Computed values

At the r2SCAN meta-GGA level, ordered Cd0.5Hg0.5Se (P3m1) shows a lowest optical phonon at the zone centre (negative if imaginary) of 19.09 cm⁻¹.

At the HISS level, SnPdSb2 (Cmmm) shows a lowest optical phonon at the zone centre (negative if imaginary) of 37.82 cm⁻¹.